{"formula": "Bi3FeO6 (110) surface", "sg": "Cmc2_1, #36", "case": "outermost layer O, subsurface Bi, O and Fe", "xc": "r2SCAN+U", "change in distance of the outermost O atoms from the slab midplane on relaxation [angstrom]": -0.32}
{"formula": "GeS2", "sg": "I-42d, #122", "case": "v_Ge, at the defect's most favorable μ limit", "xc": "r2SCAN with HSE06 band edges", "remark": "further charges may be stable", "defect formation energy at the valence band maximum (q = +2) [eV]": 0.19, "defect formation energy at the valence band maximum (q = +1) [eV]": 1.33, "defect formation energy at the valence band maximum (q = 0) [eV]": 1.90, "defect formation energy at the valence band maximum (q = -1) [eV]": 4.41, "defect formation energy at the valence band maximum (q = -2) [eV]": 6.64, "defect formation energy at the valence band maximum (q = -3) [eV]": 10.41}
{"formula": "Y3Sc2", "sg": "C2/c, #15", "xc": "r2SCAN meta-GGA", "magnetic moment on the scandium atom [μ_B]": 0.52}
{"formula": "Y2IrPtIn4 (001) surface", "sg": "Amm2, #38", "case": "outermost layer Y, subsurface 2 In and Ir and, on the other side, outermost layer Y, subsurface 2 In and Pt", "xc": "r2SCAN meta-GGA", "mean specific surface energy [J m-2]": 1.05, "average of the principal surface stresses (mean of both faces, tension positive) [N/m]": 0.5}
{"formula": "Zr3Te4", "sg": "Cmmm, #65", "xc": "derived from the RPA on formation and cohesion (on r2SCAN's orbitals)", "negative of the RPA specific enthalpy of formation [kJ/g]": 0.792}
{"formula": "Sr2LaRuO6", "sg": "P21/c", "xc": "r2SCAN meta-GGA", "average Sr vibrational frequency ωav [cm^-1]": 125, "average La vibrational frequency ωav [cm^-1]": 143, "average Ru vibrational frequency ωav [cm^-1]": 260, "average O vibrational frequency ωav [cm^-1]": 368}
{"formula": "Ag3Cu5O4 (100) surface", "sg": "C2/m, #12", "xc": "r2SCAN+U", "surface energy [J m-2]": 0.55}
{"formula": "Co4AmO8", "sg": "C2/m, #12", "xc": "r2SCAN+U", "magnetic moment on the americium atom [μ_B]": 4.89}
{"formula": "La2FeAgC", "sg": "P4/mmm", "xc": "r2SCAN meta-GGA", "reflectance at 450 nm [%]": 48, "reflectance at 550 nm [%]": 50, "reflectance at 633 nm [%]": 48, "reflectance at 650 nm [%]": 48}
{"formula": "Y6UO12", "sg": "R-3", "xc": "r2SCAN shifted to the HSE06 gap", "RI at 589 nm (polarization ⊥ c)": 2.01, "refractive index at 589 nm for light polarized along c": 1.96}
{"formula": "Gd2CoGa8", "sg": "P4/mmm, #123", "xc": "r2SCAN meta-GGA", "average QTAIM atomic volume of Gd [Å^3]": 16.9, "average QTAIM atomic volume of Co [Å^3]": 14.1, "average QTAIM atomic volume of Ga [Å^3]": 18.7}
{"formula": "K2TiF5", "sg": "Pnma, #62", "xc": "r2SCAN+U", "1D u_rms(K) at 298 K [angstrom]": 0.137, "1D u_rms(Ti) at 298 K [angstrom]": 0.094, "1D u_rms(F) at 298 K [angstrom]": 0.139}
{"formula": "Cu15Al4Si", "sg": "P4/mmm, #123", "xc": "r2SCAN meta-GGA", "number of 3d electrons per copper atom in filled states": 9.7, "DOS-weighted average of E − EF over occupied Cu 3d states [eV]": -3.58, "number of 3p electrons per aluminum atom in filled states": 2.7, "DOS-weighted average of E − EF over occupied Al 3p states [eV]": -4.16, "number of 3p electrons per silicon atom in filled states": 3.4, "DOS-weighted average of E − EF over occupied Si 3p states [eV]": -4.42}
{"formula": "NaMg2RhH8", "sg": "P-3m1, #164", "xc": "r2SCAN meta-GGA", "formation energy per atom [eV/atom]": -0.30}
{"formula": "B2 NiMn", "sg": "Pm-3m, #221", "xc": "HSE06 hybrid DFT", "calculated E_gap [eV]": 0.00, "expt.": "NiMn (L1_0, P4/mmm): band gap 0 eV (a metal, no gap)"}
{"formula": "Ru2Co3Si10", "sg": "R-3m, #166", "case": "at a pressure of 10 GPa", "xc": "AM05", "atomic volume [Å^3/atom]": 12.8}
{"formula": "Ba5(BO3)3(CN)", "sg": "C222_1, #20", "xc": "r2SCAN meta-GGA", "VB1–VB2 splitting [eV]": 0.00}
{"formula": "geikielite (MgTiO3)", "sg": "R-3", "xc": "a learned potential, on slabs that it relaxed and DFT didn't", "weighted surface energy ⟨γ⟩ from the Wulff construction (slabs optimised with an ML potential, not with DFT) [J m-2]": 1.41, "surface area share of the dominant form in the equilibrium morphology (slabs relaxed by ML potential, not DFT) [%]": 34, "Wulff shape flatness (MLIP-relaxed slabs, no DFT relaxation)": 1.29, "equilibrium morphology elongation (slabs optimised with an ML potential, not with DFT)": 1, "Wulff particle sphericity Ψ (surface slabs relaxed by a machine-learning force field, not DFT)": 0.94}
{"formula": "Cs4UO5", "sg": "I4/m, #87", "xc": "r2SCAN meta-GGA", "atomic volume [Å^3/atom]": 23.7}
{"formula": "Pd3Si2", "sg": "R-3m, #166", "case": "+2.4% (0001) biaxial strain", "xc": "r2SCAN meta-GGA", "density of states N(E) averaged over approximately EF ± 0.2 eV [states/eV per atom]": 0.471, "mean biaxial stress (tension positive) [GPa]": 4.136}
{"formula": "CuMg4O5", "sg": "C2/m", "case": "at 600 K", "xc": "r2SCAN meta-GGA", "κph [W m⁻¹ K⁻¹]": 8.0, "phonon thermal conductivity of the isotopically pure crystal [W m⁻¹ K⁻¹]": 8.0, "phonon thermal conductivity κph in grains of size 100 nm [W m⁻¹ K⁻¹]": 5.3, "lattice thermal diffusivity [mm²/s]": 1.9, "isochoric volumetric heat capacity [MJ/(m³ K)]": 4.10, "anharmonic phonon line width in % of frequency (heat-capacity-weighted average)": 3.5}
{"formula": "Bi2O2(AsO4)", "sg": "P21/c", "xc": "r2SCAN meta-GGA", "atomic volume [Å^3/atom]": 14.0}
{"formula": "Ba2SrY2Cu2PtO10", "sg": "C2/m, #12", "xc": "r2SCAN meta-GGA", "calculated E_gap [eV]": 1.50}
{"formula": "LiTl2InCl6", "sg": "Fm-3m", "xc": "r2SCAN with spin–orbit coupling", "Eg (r2SCAN+SOC) [eV]": 3.65}
{"formula": "TaZn2", "sg": "Fd-3m", "xc": "r2SCAN meta-GGA", "principal EFG component Vzz at the Ta site [×10²¹ V/m²]": 0.00, "principal EFG component Vzz at the Zn site [×10²¹ V/m²]": 4.80, "EFG asymmetry (Zn)": 0.00, "unsigned quadrupole coupling constant (QCC) of Zn [MHz]": 14.2, "highest-frequency Zn NQR line [MHz]": 4.25}
{"formula": "RhPt6Cu2", "sg": "P42/mnm", "xc": "r2SCAN meta-GGA", "formation energy per atom [eV/atom]": -0.08}
{"formula": "Mg30MnFeO32", "sg": "P4/mmm, #123", "xc": "r2SCAN+U", "principal EFG component Vzz at the Mn site [×10²¹ V/m²]": 0.63, "EFG asymmetry (Mn)": 0.00, "unsigned quadrupole coupling constant (QCC) of Mn [MHz]": 5.05, "highest-frequency Mn NQR line [MHz]": 1.52, "principal EFG component Vzz at the Fe site [×10²¹ V/m²]": 15.9, "EFG asymmetry (Fe)": 0.00}
{"formula": "MnCrHfO7", "sg": "P-3", "case": "(0001) surface", "xc": "HSE06, as a correction to r2SCAN+U+rVV10", "HSE06 depth of the valence band maximum below the vacuum level [eV]": 9.95, "HSE06 electron affinity of the most stable surface [eV]": 6.15}
{"formula": "CaYPt2", "sg": "P4/mmm, #123", "xc": "HSE06 hybrid DFT", "density of states N(E) averaged over approximately EF ± 0.2 eV [states/eV per atom]": 0.412, "average Fermi velocity [10⁵ m/s]": 6.689}
{"formula": "InOF", "sg": "Pmmn, #59", "xc": "r2SCAN+rVV10", "mh* (∥ b) [m_0]": 0.74, "effective mass of holes in the a direction [m_0]": 3.1, "hole effective mass along [001] [m_0]": 21}
{"formula": "Li2Co2Ga3", "sg": "I4/mmm, #139", "xc": "r2SCAN+rVV10", "largest atomic magnetic moment [μ_B]": 0.85, "magnetisation μ0M [T]": 0.00, "Fermi-level spin polarization magnitude [%]": 0.00, "energy of the lowest non-ferromagnetic order relative to the ferromagnetic state [meV per magnetic atom]": -9}
{"formula": "Hg(NH2)Cl", "sg": "Pmma", "case": "(001) surface", "xc": "r2SCAN+rVV10", "remark": "about 0.5 eV less on a face of like energy", "surface EA (semi-local DFT) [eV]": 3.23, "semilocal ionisation potential IP = E_vac − EV [eV]": 6.12}